{"formula": "CaAgScS3", "sg": "P21/m", "xc": "DFT-r2SCAN", "phonon entropy S_ph(50 K) [J/(mol K)]": 23.4, "phonon entropy S_ph(100 K) [J/(mol K)]": 66.0, "phonon entropy S_ph(200 K) [J/(mol K)]": 141.0, "phonon entropy S_ph(298 K) [J/(mol K)]": 194.4, "phonon entropy S_ph(600 K) [J/(mol K)]": 294.6, "phonon entropy S_ph(1000 K) [J/(mol K)]": 370.2}
{"formula": "Li3NbO4", "sg": "I-42m", "xc": "r2SCAN, quasi-harmonic to first order, at constant pressure, with the electrons' part, if any", "r2SCAN isobaric heat capacity at 300 K [J/(mol K)]": 148.0}
{"formula": "HfSbPS6", "sg": "P-1, No. 2", "xc": "PET-MAD, harmonic, at constant volume, on a structure that the potential relaxed and DFT didn't", "harmonic heat capacity at 298 K by a learned potential [J/(mol K)]": 198.9}
{"formula": "ZrIr", "sg": "Cmcm, No. 63", "xc": "r2SCAN, harmonic, at constant volume", "r2SCAN harmonic phonon heat capacity at 298 K [J/(mol K)]": 47.8}
{"formula": "Sc2CoNi3", "sg": "P63/mmc, No. 194", "xc": "DFT-r2SCAN", "energy above the hull (EAH) [meV atom⁻¹]": 45, "E_coh [eV per atom]": 4.85, "N(E_F) [per eV per atom]": 0.60, "Sommerfeld constant without mass enhancement [mJ/(mol K²)]": 8.46, "volumetric mass density [g/cm^3]": 6.61}
{"formula": "V6CrSn", "sg": "Pm-3, No. 200", "xc": "DFT-r2SCAN", "energy above the hull (EAH) [meV atom⁻¹]": 54, "E_coh [eV per atom]": 4.37, "N(E_F) [per eV per atom]": 0.47, "Sommerfeld constant without mass enhancement [mJ/(mol K²)]": 8.88, "volumetric mass density [g/cm^3]": 7.00, "E_form (SOC) [eV per atom]": -0.020}
{"formula": "NaBiSe2", "sg": "R-3m, No. 166", "xc": "r2SCAN+rVV10, harmonic, at constant volume", "r2SCAN harmonic phonon heat capacity at 298 K [J/(mol K)]": 97.2}
{"formula": "Y3Mg3RhCuZn", "sg": "P-6, No. 174", "xc": "DFT-r2SCAN", "energy above the hull (EAH) [meV atom⁻¹]": 0.0, "E_coh [eV per atom]": 3.55, "N(E_F) [per eV per atom]": 0.82, "Sommerfeld constant without mass enhancement [mJ/(mol K²)]": 17.46, "volumetric mass density [g/cm^3]": 4.89}
{"formula": "BaAu10Bi", "sg": "Pmmm, No. 47", "xc": "DFT-r2SCAN", "energy above the hull (EAH) [meV atom⁻¹]": 28, "E_coh [eV per atom]": 3.43, "N(E_F) [per eV per atom]": 0.32, "Sommerfeld constant without mass enhancement [mJ/(mol K²)]": 9.2, "volumetric mass density [g/cm^3]": 14.92, "E_form (SOC) [eV per atom]": -0.224}
{"formula": "La6NiRh2", "sg": "P21/c, No. 14", "xc": "DFT-r2SCAN", "energy above the hull (EAH) [meV atom⁻¹]": 44, "E_coh [eV per atom]": 4.79, "N(E_F) [per eV per atom]": 1.05, "Sommerfeld constant without mass enhancement [mJ/(mol K²)]": 22.32, "volumetric mass density [g/cm^3]": 6.75}
{"formula": "YZr3Al8", "sg": "P3m1, No. 156", "xc": "DFT-r2SCAN", "energy above the hull (EAH) [meV atom⁻¹]": 24, "E_coh [eV per atom]": 4.74, "N(E_F) [per eV per atom]": 0.40, "Sommerfeld constant without mass enhancement [mJ/(mol K²)]": 11.3, "volumetric mass density [g/cm^3]": 4.40}
{"formula": "LaY15Sc4", "sg": "P4/mmm, No. 123", "xc": "DFT-r2SCAN", "E_coh [eV per atom]": 4.02, "N(E_F) [per eV per atom]": 0.92, "Sommerfeld constant without mass enhancement [mJ/(mol K²)]": 43.2, "volumetric mass density [g/cm^3]": 4.28}
{"formula": "NbRu4Ga3", "sg": "Pmmm, No. 47", "xc": "DFT-r2SCAN", "energy above the hull (EAH) [meV atom⁻¹]": 53, "E_coh [eV per atom]": 5.44, "N(E_F) [per eV per atom]": 0.46, "Sommerfeld constant without mass enhancement [mJ/(mol K²)]": 8.64, "volumetric mass density [g/cm^3]": 10.42}
{"formula": "Rh3S8", "sg": "P21/c", "xc": "DFT-r2SCAN", "energy above the hull (EAH) [meV atom⁻¹]": 0.0, "E_coh [eV per atom]": 4.13, "N(E_F) [per eV per atom]": 0.36, "Sommerfeld constant without mass enhancement [mJ/(mol K²)]": 9.3, "volumetric mass density [g/cm^3]": 5.10}
{"formula": "TiAgZnAl", "sg": "Pmmm, No. 47", "xc": "PBEsol+DMFT", "electronic specific-heat coefficient γ [mJ/(mol K²)]": 8.816}
{"formula": "K3BiSe3", "sg": "P213, No. 198", "xc": "r2SCAN+rVV10", "phonon entropy S_ph(50 K) [J/(mol K)]": 58.1, "phonon entropy S_ph(100 K) [J/(mol K)]": 139.3, "phonon entropy S_ph(200 K) [J/(mol K)]": 246.4, "phonon entropy S_ph(298 K) [J/(mol K)]": 313.6, "phonon entropy S_ph(600 K) [J/(mol K)]": 434.0, "phonon entropy S_ph(1000 K) [J/(mol K)]": 522.9}